Q: What does r2SCAN+U give for NaCrCO7S [P21, #4]?
A: The electron effective mass for density of states calculations is 9.1 m0, the effective density of states at the conduction band edge at 300 K is 6.9e+20 cm⁻³, the splitting between the lowest CB and the next like-spin CB is 0.12 eV, the mh is 13 m0, the hole DOS effective mass is 13 m0 and the VB effective density of states at 300 K is 1.2e+21 cm⁻³.

Q: What does r²SCAN give for Al2Cs3F9 [P63/mmc, #194]?
A: The electron effective mass for density of states calculations is 0.49 m0, the effective density of states at the conduction band edge at 300 K is 8.6e+18 cm⁻³, the splitting between the lowest and second-lowest conduction bands is 0.65 eV, the mh is 13 m0, the hole DOS effective mass is 16 m0 and the VB effective density of states at 300 K is 1.6e+21 cm⁻³.

Q: What does r2SCAN+rVV10 give for YTl2KCl6 [P21/c, #14]?
A: The electron effective mass for density of states calculations is 1.9 m0, the effective density of states at the conduction band edge at 300 K is 6.4e+19 cm⁻³, the splitting between the lowest and second-lowest conduction bands is 0.00 eV, the mh is 3.8 m0, the hole DOS effective mass is 5.5 m0 and the VB effective density of states at 300 K is 3.3e+20 cm⁻³.

Q: What does r²SCAN give for LaAlMoO6 [P312]?
A: The electron effective mass for density of states calculations is 1.4 m0, the effective density of states at the conduction band edge at 300 K is 4.1e+19 cm⁻³, the splitting between the lowest and second-lowest conduction bands is 0.53 eV, the mh is 3.4 m0, the hole DOS effective mass is 3.8 m0 and the VB effective density of states at 300 K is 1.8e+20 cm⁻³.

Q: What does r²SCAN give for RhAl3S6 [R-3, #148]?
A: The electron effective mass for density of states calculations is 2.6 m0, the effective density of states at the conduction band edge at 300 K is 1e+20 cm⁻³, the splitting between the lowest and second-lowest conduction bands is 0.35 eV, the mh is 2.8 m0, the hole DOS effective mass is 9.6 m0 and the VB effective density of states at 300 K is 7.4e+20 cm⁻³.

Q: What does r²SCAN give for AuGdBaS3 [Cmcm, #63]?
A: The electron effective mass for density of states calculations is 1.2 m0, the effective density of states at the conduction band edge at 300 K is 3.4e+19 cm⁻³, the splitting between the lowest CB and the next like-spin CB is 0.06 eV, the mh is 0.98 m0, the hole DOS effective mass is 1.1 m0 and the VB effective density of states at 300 K is 2.8e+19 cm⁻³.

Q: What does r2SCAN+rVV10 give for Rb2Ga2As2O [C2/m]?
A: The electron effective mass for density of states calculations is 0.78 m0, the effective density of states at the conduction band edge at 300 K is 1.7e+19 cm⁻³, the splitting between the lowest and second-lowest conduction bands is 1.25 eV, the mh is 0.70 m0, the hole DOS effective mass is 2.7 m0 and the VB effective density of states at 300 K is 1.1e+20 cm⁻³.

Q: What does r²SCAN give for PuAuO5 [P-1, #2]?
A: The electron effective mass for density of states calculations is 1.1 m0, the effective density of states at the conduction band edge at 300 K is 3.1e+19 cm⁻³, the splitting between the lowest CB and the next like-spin CB is 0.55 eV, the mh is 1.5 m0, the hole DOS effective mass is 2.5 m0 and the VB effective density of states at 300 K is 1e+20 cm⁻³.

Task: estimate the r2SCAN+U result for CoPO4·H2O [C2/c, #15].
Answer: electron effective mass for density of states calculations 13 m0, effective density of states at the conduction band edge at 300 K 1.1e+21 cm⁻³, splitting between the lowest CB and the next like-spin CB 0.05 eV, mh 2.8 m0, hole DOS effective mass 6.8 m0 and VB effective density of states at 300 K 4.5e+20 cm⁻³

Q: What does r2SCAN+rVV10 give for C15H20ClNO3 [P-1, #2]?
A: The electron effective mass for density of states calculations is 7.8 m0, the effective density of states at the conduction band edge at 300 K is 5.5e+20 cm⁻³, the splitting between the lowest and second-lowest conduction bands is 0.09 eV, the mh is 25 m0, the hole DOS effective mass is 12 m0 and the VB effective density of states at 300 K is 1e+21 cm⁻³.

Q: What does r2SCAN+rVV10 give for Br5AsF6 [C2/c, #15]?
A: The electron effective mass for density of states calculations is 7.8 m0, the effective density of states at the conduction band edge at 300 K is 5.5e+20 cm⁻³, the splitting between the lowest and second-lowest conduction bands is 0.00 eV, the mh is 2.5 m0, the hole DOS effective mass is 2.6 m0 and the VB effective density of states at 300 K is 1e+20 cm⁻³.

Task: estimate the r2SCAN+rVV10 result for PaInNaCl6 [P-31c, #163].
Answer: electron effective mass for density of states calculations 18 m0, effective density of states at the conduction band edge at 300 K 1.8e+21 cm⁻³, splitting between the lowest CB and the next like-spin CB 0.00 eV, opposite-spin CB edge relative to the overall CB minimum 0.35 eV, hole DOS effective mass 19 m0 and VB effective density of states at 300 K 2.1e+21 cm⁻³

Task: estimate the r2SCAN+rVV10 result for TlGeAsO4 [P21/m, #11].
Answer: electron effective mass for density of states calculations 1.1 m0, effective density of states at the conduction band edge at 300 K 2.7e+19 cm⁻³, splitting between the lowest and second-lowest conduction bands 0.00 eV, mh 2.3 m0, hole DOS effective mass 4.6 m0 and VB effective density of states at 300 K 2.5e+20 cm⁻³

Task: estimate the r2SCAN+rVV10 result for PuBiK2S4 [P2/m, #10].
Answer: electron effective mass for density of states calculations 11 m0, effective density of states at the conduction band edge at 300 K 8.8e+20 cm⁻³, splitting between the lowest CB and the next like-spin CB 0.04 eV, hole DOS effective mass 30 m0, VB effective density of states at 300 K 4e+21 cm⁻³ and energy separation to the next valence band of the same spin 0.02 eV

Task: estimate the r²SCAN result for Fr2SnN6H12 [P-3, #147].
Answer: electron effective mass for density of states calculations 0.35 m0, effective density of states at the conduction band edge at 300 K 5.1e+18 cm⁻³, splitting between the lowest and second-lowest conduction bands 2.02 eV, mh 3.1 m0, hole DOS effective mass 6.1 m0 and VB effective density of states at 300 K 3.8e+20 cm⁻³

Q: What does r2SCAN+rVV10 give for CrRbP2Se3S4 [C2, #5]?
A: The electron effective mass for density of states calculations is 6.3 m0, the effective density of states at the conduction band edge at 300 K is 3.9e+20 cm⁻³, the splitting between the lowest CB and the next like-spin CB is 0.00 eV, the mh is 3.1 m0, the hole DOS effective mass is 4.7 m0 and the VB effective density of states at 300 K is 2.6e+20 cm⁻³.

Task: estimate the r2SCAN+rVV10 result for Rb2PdI2Br4 [I4/mmm].
Answer: electron effective mass for density of states calculations 0.41 m0, effective density of states at the conduction band edge at 300 K 6.5e+18 cm⁻³, splitting between the lowest and second-lowest conduction bands 0.79 eV, mh 1.1 m0, hole DOS effective mass 4.1 m0 and VB effective density of states at 300 K 2.1e+20 cm⁻³

Q: What does r2SCAN+rVV10 give for C16H12Br2CuN8 [P-1]?
A: The electron effective mass for density of states calculations is 5.3 m0, the effective density of states at the conduction band edge at 300 K is 3e+20 cm⁻³, the splitting between the lowest CB and the next like-spin CB is 1.23 eV, the opposite-spin CB edge relative to the overall CB minimum is 1.26 eV, the mh is 9.8 m0 and the hole DOS effective mass is 7.2 m0.

Task: estimate the r2SCAN+U result for VNiMg30O32 [P4/mmm, #123].
Answer: electron effective mass for density of states calculations 8.3 m0, effective density of states at the conduction band edge at 300 K 6e+20 cm⁻³, splitting between the lowest CB and the next like-spin CB 0.01 eV, opposite-spin CB edge relative to the overall CB minimum 0.82 eV, hole DOS effective mass 20 m0 and VB effective density of states at 300 K 2.3e+21 cm⁻³

Q: What does r2SCAN+U give for FeNa3O3 [Cc, #9]?
A: The electron effective mass for density of states calculations is 0.49 m0, the effective density of states at the conduction band edge at 300 K is 8.6e+18 cm⁻³, the splitting between the lowest CB and the next like-spin CB is 0.58 eV, the opposite-spin CB edge relative to the overall CB minimum is 0.01 eV, the mh is 37 m0 and the hole DOS effective mass is 13 m0.

Q: What does r2SCAN+U+rVV10 give for WRbBr6 [C2/c, #15]?
A: The electron effective mass for density of states calculations is 2.5 m0, the effective density of states at the conduction band edge at 300 K is 9.7e+19 cm⁻³, the splitting between the lowest CB and the next like-spin CB is 0.00 eV, the opposite-spin CB edge relative to the overall CB minimum is 0.78 eV, the mh is 2.3 m0 and the hole DOS effective mass is 1.6 m0.

Task: estimate the r²SCAN result for Nb6YKF18 [R3, #146].
Answer: electron effective mass for density of states calculations 38 m0, effective density of states at the conduction band edge at 300 K 5.9e+21 cm⁻³, splitting between the lowest and second-lowest conduction bands 0.04 eV, hole DOS effective mass 29 m0, VB effective density of states at 300 K 3.9e+21 cm⁻³ and ΔE(VB1–VB2) 1.13 eV

Q: What does r2SCAN+U give for Ni2ZnAgF8 [C2/m, #12]?
A: The electron effective mass for density of states calculations is 4.8 m0, the effective density of states at the conduction band edge at 300 K is 2.6e+20 cm⁻³, the splitting between the lowest CB and the next like-spin CB is 3.50 eV, the mh is 15 m0, the hole DOS effective mass is 15 m0 and the VB effective density of states at 300 K is 1.5e+21 cm⁻³.

Q: What does r2SCAN+U give for Fe2ScO5B [Pbam, #55]?
A: The electron effective mass for density of states calculations is 1.6 m0, the effective density of states at the conduction band edge at 300 K is 5.1e+19 cm⁻³, the splitting between the lowest CB and the next like-spin CB is 0.03 eV, the opposite-spin CB edge relative to the overall CB minimum is 0.21 eV, the mh is 5.8 m0 and the hole DOS effective mass is 7.9 m0.